[DFT-r2SCAN] TiBaO3 [P6_3/mmc, #194]: conventional cell volume (Z = 2) = 146.7 Å³
[DFT-HSE06] BaCN2 [I4/mcm, #140]: conventional cell volume = 261.6 Å³, number of formula units Z = 4
[DFT-r2SCAN] Al3Hf2C4 [P6_3/mmc, #194]: conventional cell volume = 211.1 Å³, number of formula units Z = 2
[DFT-HSE06] Ta2CSn [R-3m, #166]: conventional cell volume (hexagonal axes) = 189.1 Å³, number of formula units Z = 3
[DFT-PBEsol] SiO2 [C2, #5]: conventional cell volume (24 atoms) = 412.7 Å³, volume per atom = 17.19 Å³
[DFT (LDA)] Al3NiHf2 [R-3m, #166]: conventional cell volume (hexagonal axes) = 276.3 Å³, number of formula units Z = 3, volume per atom = 15.35 Å³
[PET-OMat-S (machine-learned potential)] CoMnSr2O6 [P4/mmm, #123]: conventional cell volume (10 atoms) = 116.3 Å³
[DFT-PBE] L12 Fe3Pt [Pm-3m]: conventional cell volume = 52.18 Å³, number of atoms in the cell = 4
[DFT-PBEsol] AuTa [Cmme, #67]: conventional cell volume = 137.7 Å³, number of formula units Z = 4
[PET-OMat-S (machine-learned potential)] face-centered cubic Ti: conventional cell volume (4 atoms) = 68.89 Å³, volume per atom = 17.22 Å³
[DFT-r2SCAN] NdZn [Pm-3m]: conventional cell volume = 49.40 Å³, number of formula units Z = 1
[DFT (LDA)] Sn3SiGe4 [Cm, #8]: conventional cell volume = 409.4 Å³, number of formula units Z = 2
[DFT-PBEsol] CdB2GeO6 [R-3, #148]: conventional cell volume (hexagonal axes, Z = 3) = 290.9 Å³, volume per atom = 9.697 Å³
[HSE06+D3] PbFCl-type SrIF: conventional cell volume = 150.9 Å³, number of formula units Z = 2, volume per atom = 25.15 Å³
[AM05] AlZrHf2C4 [Pmmm, #47]: conventional cell volume (Z = 1) = 94.64 Å³
[PET-OMAD-S (machine-learned potential)] Nb3TaN4 [Pmm2, #25]: conventional cell volume = 83.56 Å³, number of formula units Z = 1, volume per atom = 10.45 Å³
[DFT-r2SCAN] BeSiN2 [P212121]: conventional cell volume (Z = 4) = 138.4 Å³
[DFT-HSE06] MoCo2 [Cmcm]: conventional cell volume (12 atoms) = 138.7 Å³, volume per atom = 11.55 Å³
[DFT-r2SCAN] SnPbSi2CGe3 [Pm]: conventional cell volume = 177.5 Å³, number of atoms in the cell = 8, volume per atom = 22.19 Å³
[DFT-PBEsol] Nb2TaP3 [Immm, #71]: conventional cell volume = 191.3 Å³, number of formula units Z = 2
[MACE-MPA-0 (machine-learned potential)] L10 PdMn [P4/mmm, #123] (remark: not the ground state; doubtful: it relaxed to a cell whose proportions differ from the given one's by over 8%): conventional cell volume = 30.39 Å³, number of atoms in the cell = 2
[DFT-PBEsol] WHg2MgN4 [I-42m, #121]: conventional cell volume (Z = 2) = 236.7 Å³
[r2SCAN+D3(BJ)-ATM] CuIn2AsS2 [I-4m2]: conventional cell volume = 279.2 Å³, number of formula units Z = 2
[r2SCAN+rVV10] PdRaI6 [R-3, #148]: conventional cell volume (hexagonal axes, Z = 3) = 898.8 Å³
[r2SCAN+rVV10] SnRaCl6 [R-3, #148]: conventional cell volume (hexagonal axes, 24 atoms) = 632.4 Å³, volume per atom = 26.35 Å³
[DFT-PBEsol] CuAgBa2Sb2 [P-6m2, #187]: conventional cell volume (Z = 1) = 175.8 Å³
[DFT-r2SCAN] CaIr2SiP [I4mm]: conventional cell volume (Z = 2) = 161.5 Å³
[DFT-HSE06] BaPb2Te3 [Immm]: conventional cell volume (12 atoms) = 452.4 Å³
[r2SCAN+rVV10] GaY5Te4 [C2/m, #12]: conventional cell volume (20 atoms) = 570.6 Å³
[MACE-MPA-0 (machine-learned potential)] MgCa2O3 [Immm, #71]: conventional cell volume (12 atoms) = 152.5 Å³, volume per atom = 12.71 Å³
[DFT-PBEsol] smithsonite (ZnCO3) [R-3c]: conventional cell volume (hexagonal axes) = 280.5 Å³, number of formula units Z = 6
[vdW-DF3-opt2] Magnéli phase V5O9: conventional cell volume (28 atoms) = 278.3 Å³